Formula, Case, Functional, Remark, Result
W dopant on the interfacial Ti site of the TiN(001)/In0.5Ga0.5As(001) contact, 1.44×10¹⁴ atoms/cm², r2SCAN, the Fermi level reaches a band edge; an idealized interface; this method failed its lab check on Si and Ge, "Schottky barrier height for electrons, φBn -0.37 eV; hole barrier height 0.66 eV"
I4/mmm SrGa4(101) on top of Pnma SnSe(100), -, r2SCAN+rVV10 with HSE06 band edges, this method failed a lab check: a barrier's change between two metals on one substrate, φBn -0.0887 eV; φBp 1.07 eV